r2SCAN+U gives CrGeWO6 (P42nm) a Cr RMS displacement per axis at 298 K of 0.051 Å, a Ge RMS displacement per axis at 298 K of 0.052 Å, a W RMS displacement per axis at 298 K of 0.047 Å and an O RMS displacement per axis at 298 K of 0.064 Å.
DFT (r2SCAN) gives Cs2NaAsO4 (P21/m) a Cs RMS displacement per axis at 298 K of 0.138 Å, a Na RMS displacement per axis at 298 K of 0.123 Å, an As RMS displacement per axis at 298 K of 0.098 Å and an O RMS displacement per axis at 298 K of 0.139 Å.
DFT (r2SCAN) gives Tb2Pd2Pb (P4/mbm, tetragonal) a Tb RMS displacement per axis at 298 K of 0.097 Å, a Pd RMS displacement per axis at 298 K of 0.104 Å and a Pb RMS displacement per axis at 298 K of 0.102 Å.
r2SCAN+U predicts that TbCu3Fe4O12 (Im-3) has a Tb RMS displacement per axis at 298 K of 0.082 Å, a Cu RMS displacement per axis at 298 K of 0.060 Å, a Fe RMS displacement per axis at 298 K of 0.062 Å and an O RMS displacement per axis at 298 K of 0.073 Å.
DFT (r2SCAN) gives HgAs2O6 (P-31m, trigonal) a Hg RMS displacement per axis at 298 K of 0.088 Å, an As RMS displacement per axis at 298 K of 0.067 Å and an O RMS displacement per axis at 298 K of 0.081 Å.
DFT (r2SCAN) predicts that ScMn6Ge6 (P6/mmm) has a Sc RMS displacement per axis at 298 K of 0.077 Å, a Mn RMS displacement per axis at 298 K of 0.062 Å and a Ge RMS displacement per axis at 298 K of 0.072 Å.
DFT (r2SCAN) predicts that CaScIrO6 (P-31c, trigonal) has a Ca RMS displacement per axis at 298 K of 0.089 Å, a Sc RMS displacement per axis at 298 K of 0.088 Å, an Ir RMS displacement per axis at 298 K of 0.071 Å and an O RMS displacement per axis at 298 K of 0.095 Å.
DFT (r2SCAN) predicts that LaMg2H7 (P41212, tetragonal) has a La RMS displacement per axis at 298 K of 0.073 Å, a Mg RMS displacement per axis at 298 K of 0.094 Å and a H RMS displacement per axis at 298 K of 0.151 Å.
DFT (r2SCAN) predicts that Sr5V3O12Br (P63/m, hexagonal) has a Sr RMS displacement per axis at 298 K of 0.101 Å, a V RMS displacement per axis at 298 K of 0.085 Å, an O RMS displacement per axis at 298 K of 0.123 Å and a Br RMS displacement per axis at 298 K of 0.114 Å.
DFT (r2SCAN) gives La6MgGe2S14 (P3) a La RMS displacement per axis at 298 K of 0.088 Å, a Mg RMS displacement per axis at 298 K of 0.100 Å, a Ge RMS displacement per axis at 298 K of 0.086 Å and a S RMS displacement per axis at 298 K of 0.094 Å.
DFT (r2SCAN) predicts that Al2GeS (I-42d) has an Al RMS displacement per axis at 298 K of 0.099 Å, a Ge RMS displacement per axis at 298 K of 0.094 Å and a S RMS displacement per axis at 298 K of 0.089 Å.
DFT (r2SCAN) predicts that C14 Laves phase LuRe2 has a Lu RMS displacement per axis at 298 K of 0.065 Å and a Re RMS displacement per axis at 298 K of 0.060 Å.
DFT (r2SCAN) predicts that YPt2Si2 (P4/nmm, tetragonal) has an Y RMS displacement per axis at 298 K of 0.078 Å, a Pt RMS displacement per axis at 298 K of 0.078 Å and a Si RMS displacement per axis at 298 K of 0.078 Å.
DFT (r2SCAN) gives Zn2SeS (R3m, rhombohedral) a Zn RMS displacement per axis at 298 K of 0.108 Å, a Se RMS displacement per axis at 298 K of 0.094 Å and a S RMS displacement per axis at 298 K of 0.093 Å.
DFT (r2SCAN) predicts that HgAl2Se4 (Fd-3m) has a Hg RMS displacement per axis at 298 K of 0.125 Å, an Al RMS displacement per axis at 298 K of 0.107 Å and a Se RMS displacement per axis at 298 K of 0.094 Å.
DFT (r2SCAN) gives Nd4Si3S12 (R3c, rhombohedral) a Nd RMS displacement per axis at 298 K of 0.113 Å, a Si RMS displacement per axis at 298 K of 0.091 Å and a S RMS displacement per axis at 298 K of 0.108 Å.